DFT results

According to PET-OMAD-S (machine-learned potential), GaAlSb2 (P2/m, monoclinic) has a lowest q = 0 optical phonon frequency ν_opt (minus sign if imaginary) of 37.69 cm⁻¹, an average linear CTE at room temperature of 4.247 ppm/K, a mode-averaged Grüneisen parameter at room temperature of 0.450, a Cp at room temperature of 93.72 J/(mol K) and an entropy at 298.15 K of 146.96 J/(mol K).

According to r2SCAN, Ni12Sn3Ge (P4/mmm, tetragonal) has a ΔE_hull of 9 meV atom⁻¹, an E_coh of 4.50 eV per atom, a Fermi-level density of states of 0.43 per eV per atom, a bare Sommerfeld coefficient of 16.2 mJ/(mol K²), a D_calc of 9.67 g/cc and a ΔHf (incl. SOC) of -0.153 eV per atom.

At the r2SCAN level, BaAuO2 (C2/m) shows a phonon contribution to the entropy (T = 50 K) of 20.8 J/(mol K), a phonon contribution to the entropy (T = 100 K) of 49.6 J/(mol K), a phonon contribution to the entropy (T = 200 K) of 93.6 J/(mol K), a phonon contribution to the entropy (T = 298 K) of 125.6 J/(mol K), a phonon contribution to the entropy (T = 600 K) of 189.6 J/(mol K) and a phonon contribution to the entropy (T = 1000 K) of 239.2 J/(mol K).

According to r2SCAN, Y4ZrN5 (I4/m) has a ΔE_hull of 9 meV atom⁻¹, an E_coh of 6.58 eV per atom, a Fermi-level density of states of 0.15 per eV per atom, a bare Sommerfeld coefficient of 3.4 mJ/(mol K²) and a D_calc of 6.13 g/cc.